Calculated properties

crystal & space group & functional & result \\
\hline
SrRhGe & P2_13, #198 & r2SCAN & EFG V_zz (Ge) 11.3 ×10²¹ V/m²; (V_xx − V_yy)/V_zz at the Ge site 0.00; magnitude of e²qQ/h at the Ge site 53.3 MHz; frequency of the uppermost Ge NQR line 8.89 MHz \\
Mg14ZnSb & P-6m2 & r2SCAN & EFG V_zz (Sb) 8.62 ×10²¹ V/m²; (V_xx − V_yy)/V_zz at the Sb site 0.00; magnitude of e²qQ/h at the Sb site 113 MHz; frequency of the uppermost Sb NQR line 34.0 MHz \\
HgIn3Br3 & R-3 & r²SCAN+rVV10 & EFG V_zz (In) 4.38 ×10²¹ V/m²; (V_xx − V_yy)/V_zz at the In site 0.57; magnitude of e²qQ/h at the In site 81.8 MHz; frequency of the uppermost In NQR line 13.3 MHz; EFG V_zz (Br) -13.2 ×10²¹ V/m²; (V_xx − V_yy)/V_zz at the Br site 0.63 \\
Hf6RuZn & I4/mmm & r2SCAN & EFG V_zz (Ru) -1.86 ×10²¹ V/m²; (V_xx − V_yy)/V_zz at the Ru site 0.00; magnitude of e²qQ/h at the Ru site 20.6 MHz; frequency of the uppermost Ru NQR line 6.19 MHz; EFG V_zz (Zn) -2.96 ×10²¹ V/m²; (V_xx − V_yy)/V_zz at the Zn site 0.00 \\
FeInGaF6 & C2 & r²SCAN+U & EFG V_zz (Ga) 1.09 ×10²¹ V/m²; (V_xx − V_yy)/V_zz at the Ga site 0.09; magnitude of e²qQ/h at the Ga site 4.51 MHz; frequency of the uppermost Ga NQR line 2.26 MHz \\
Zr2CuAl8 & P4/mmm, #123 & r2SCAN & EFG V_zz (Zr) -0.88 ×10²¹ V/m²; (V_xx − V_yy)/V_zz at the Zr site 0.00; magnitude of e²qQ/h at the Zr site 3.76 MHz; frequency of the uppermost Zr NQR line 1.13 MHz; EFG V_zz (Cu) 2.78 ×10²¹ V/m²; (V_xx − V_yy)/V_zz at the Cu site 0.00 \\
CoPdBr4 & C2/c, #15 & r²SCAN+U+rVV10 & EFG V_zz (Co) 8.26 ×10²¹ V/m²; (V_xx − V_yy)/V_zz at the Co site 0.17; magnitude of e²qQ/h at the Co site 83.9 MHz; frequency of the uppermost Co NQR line 17.9 MHz \\
FeV(PO4)2F2 & P-1, #2 & r²SCAN+U & EFG V_zz (P) -3.75 ×10²¹ V/m²; (V_xx − V_yy)/V_zz at the P site 0.66; EFG V_zz (F) 11.4 ×10²¹ V/m²; (V_xx − V_yy)/V_zz at the F site 0.26 \\